With HSE06 + SOC, we obtain for AlP0.6875Sb0.3125/AlAs on AlAs(001) a CBO (AlAs − AlP₀.₆₈₇₅Sb₀.₃₁₂₅) of 0.150 eV, a VBO (AlP₀.₆₈₇₅Sb₀.₃₁₂₅ − AlAs) of 0.397 eV, a calculated bandgap of AlP₀.₆₈₇₅Sb₀.₃₁₂₅ of 1.446 eV and a calculated bandgap of AlAs of 1.992 eV.